Calculated properties

Within DFT (r2SCAN), Ce$_{2}$Ca$_{2}$H$_{9}$ (I4/mmm, #139) is found to have a theoretical density of 3.76 g/cc, a decomposition energy ΔE$_{d}$ (compound minus competing phases) of 20 meV atom⁻¹, a cohesive energy per atom of 3.20 eV/atom and a N(E$_{F}$) of 0.13 per eV per atom.
Zn$_{2}$CuSr$_{2}$P$_{3}$ (P6$_{3}$/mmc, #194) was studied in HSE06+SOC, where its a-axis electrical conductivity per relaxation time σ/τ of the undoped material at 600 K equals 0.0040 ×10¹⁸ per Ω m s and its a-axis electrical conductivity per relaxation time σ/τ of the undoped material at 900 K equals 0.11 ×10¹⁸ per Ω m s.
Within hybrid DFT (HSE06), Cu$_{2}$Y$_{2}$O$_{5}$ (Pna2$_{1}$, #33) is found to have a high-frequency relative permittivity of 3.97, a real part of the refractive index of 1.99, a birefringence δ of 0.111, a reflectance in the transparent region below the gap of 0.110 and an electronic polarizability α$_{e}$ of 14.0 Å³ per formula unit.
In$_{6}$Ba$_{5}$O$_{14}$ (Cmc2$_{1}$, #36) was studied in DFT (r2SCAN), where its V/N equals 19 Å³/atom.
GaCuO$_{2}$ (Pna2$_{1}$, #33) was studied in r2SCAN+SOC (remark: The undoped crystal's own electrons and holes change the coefficient by 10 μV/K or more up to 10²⁰ per cm³ at 600 K and up to 10²¹ at 900 K, and the second set's often at heavier doping and lower temperature too. Those values, of which some even have their sign reversed, hang on the gap, and on giving electrons and holes the same relaxation time. r2SCAN usually makes a gap too narrow. HSE06 gives these bands a gap of 1.53 eV; The holes are so heavy that they may hop rather than move in bands, which the calculation assumes), where its undoped electrical conductivity over relaxation time at room temperature equals 0.00038 ×10¹⁸ per Ω m s, its undoped electrical conductivity over relaxation time at 600 K equals 0.15 ×10¹⁸ per Ω m s and its undoped electrical conductivity over relaxation time at 900 K equals 1.3 ×10¹⁸ per Ω m s.
Within DFT (r2SCAN), MoIn$_{2}$TeO$_{8}$ (Cmmm, #65) is found to have a 5s-projected electron count per Te site in the occupied bands of 1.2, a barycentre of the filled part of the Te 5s band referenced to the Fermi energy of -10.03 eV, a 5p-projected electron count per Te site in the occupied bands of 1.5, a barycentre of the filled part of the Te 5p band referenced to the Fermi energy of -7.36 eV, a 2p-projected electron count per O site in the occupied bands of 4.9 and a barycentre of the filled part of the O 2p band referenced to the Fermi energy of -4.73 eV.
A vacancy on the hydrogen sublattice (V$_{\mathrm{H}}$) in C$_{4}$H$_{6}$N$_{7}$NaO$_{2}$ (P2$_{1}$/c, #14) (4e site (0.49, 0.59, 0.25), in equilibrium with the decomposition products of the host) was studied in r2SCAN+rVV10 with HSE06 band edges, where its E$_{form}$ at the VBM (q = +1) equals -1.33 eV, its E$_{form}$ at the VBM (q = 0) equals 1.43 eV and its E$_{form}$ at the VBM (q = -1) equals 5.64 eV.
Within DFT (r2SCAN), Zr3MoCo8 (R3m) is found to have a theoretical density of 8.54 g/cc.